Calculated properties

With LDA, we obtain for MgHg5S2Te4 (P3m1) (remark: doubtful: it includes the strain energy of another functional's geometry) a formation energy per atom of -0.25 eV/atom.
Calculations on CaFeLaO6Ti (#7) with r2SCAN+U yield an elastic constant C44 of 109 GPa, an elastic constant C55 of 101 GPa, an elastic constant C66 of 85.5 GPa, an elastic constant C15 of -1.1 GPa, an elastic constant C25 of 1.1 GPa and an elastic constant C35 of -0.9 GPa.
Calculations on the (110) surface of Ti3WRu2 (P4/mmm) (4.3 Å film) with MS0 yield a computed band gap of 0.00 eV.
With r2SCAN, we obtain for HfO6SbY (#163) a splitting of the top two valence bands of 0.00 eV.
With rVV10, we obtain for ordered Zr2PSe1.5S0.5 (#6) a formation energy per atom of -1.38 eV/atom.
With r2SCAN+rVV10 with HSE06 band edges, we obtain for O on As's site in Ba2GeAs2 (P21/c) (site 4e at 0.24 0.6 0.66, in the growth that favours it most) a ΔEf(q = +1) with the Fermi energy at the VBM of 1.03 eV, a ΔEf(q = 0) with the Fermi energy at the VBM of 1.60 eV and a ΔEf(q = -1) with the Fermi energy at the VBM of 1.82 eV.
Calculations on CsI6LaRb2 (#146) with PBEsol+SOC (remark: doubtful: it includes the strain energy of another functional's geometry) yield a formation energy per atom of -1.66 eV/atom.
Calculations on HfScTe4 (#10) with r2SCAN+rVV10 yield an EF-referenced center of mass of the occupied Te 5p partial DOS of -2.01 eV.
Calculations on La2MnO5 (#14) with r2SCAN+U yield an EFG tensor eigenvalue Vzz for Mn of 4.84 ×10²¹ V/m², an EFG asymmetry parameter η at the Mn site of 0.14, a modulus of the manganese nuclear quadrupole coupling e²Qq/h of 38.6 MHz and a highest ν_NQR(Mn) of 11.5 MHz.
With HSE06, we obtain for CuTe2Y (#12) a cell volume per atom of 28.1 Å³ per atom.
With r2SCAN, we obtain for Rh4Si2Zn (#123) a mean interband ε″ (800–2500 nm) of 16.
Calculations on CaNiBN (P4/nmm) with HSE06 yield a computed band gap of 0.00 eV.